Computed values

CuHf3O in Cmcm, no. 63
functional: derived from r²SCAN and from the RPA on formation and cohesion (on r²SCAN's orbitals)
absolute difference between the RPA and DFT formation energies: 0.068 eV per atom